With DFT (PBE), we obtain for NaCuO in P4/mmm a unit cell volume of 44.17 Å³, a number of atoms in the cell of 3 and a volume per atom of 14.72 Å³. With EAM (force field), we obtain for Ta4Pt in Fmmm (remark: doubtful: it relaxed to a cell whose proportions differ from the given one's by over 8%) a unit cell volume (Z = 4) of 353.9 Å³. With r2SCAN+rVV10, we obtain for K2YScSe4 in R-3m a unit cell volume (hexagonal axes, Z = 3) of 650.9 Å³ and a volume per atom of 27.12 Å³. Calculations on Si4Ge3C in P-43m with GFN1-xTB (tight binding) yield a unit cell volume of 155.9 Å³ and a number of formula units Z of 1. With DFT (r2SCAN), we obtain for CaSnN2 in Pna2_1 a unit cell volume of 263.8 Å³ and a number of formula units Z of 4. With PET-OMat-S (machine-learned potential), we obtain for CsSnI2Br perovskite in P4/mmm a unit cell volume (5 atoms) of 234.7 Å³. Calculations on Y3Ni13B2 in P6/mmm with DFT (r2SCAN) yield a unit cell volume of 225.5 Å³ and a number of formula units Z of 1. With rSCAN, we obtain for Ba2NCl in R-3m a unit cell volume (hexagonal axes, 12 atoms) of 331.8 Å³. With PBE+D3(BJ), we obtain for TaSSe in R3m a unit cell volume (hexagonal axes, Z = 3) of 182.3 Å³. With DFT (LDA), we obtain for rock-salt caesium chloride a unit cell volume of 305.4 Å³, a number of atoms in the cell of 8 and a volume per atom of 38.17 Å³. With r2SCAN+rVV10, we obtain for CdC4N2H4Cl2 in C2/m a unit cell volume (Z = 2) of 327.6 Å³. With r2SCAN+U, we obtain for Nb7V2O10 in P4/mmm a unit cell volume of 225.0 Å³ and a number of atoms in the cell of 19. Calculations on h-MgO in P63/mmc with PET-OMat-S (machine-learned potential) yield a unit cell volume of 45.55 Å³ and a number of atoms in the cell of 4. Calculations on Co8IrAg2Cu in Pm with SevenNet-l3i5 (machine-learned potential) yield a unit cell volume of 152.0 Å³ and a number of atoms in the cell of 12. With r2SCAN+D4, we obtain for BaGa2Te4 in Cccm a unit cell volume of 987.0 Å³, a number of formula units Z of 4 and a volume per atom of 35.25 Å³. Calculations on Au2In2SnSb in R3m with DFT (r2SCAN) yield a unit cell volume (hexagonal axes) of 446.5 Å³ and a number of formula units Z of 3.